DFT results

When Bi₂Te₂Se [C2/m] is calculated with LDA, the volume of the conventional unit cell (Z = 2) is 312.2 Å³.
When KRh2P2 [I4/mmm] is calculated with r2SCAN, the volume of the conventional unit cell is 200.3 Å³, the number of atoms in the cell is 10 and the volume per atom is 20.03 Å³.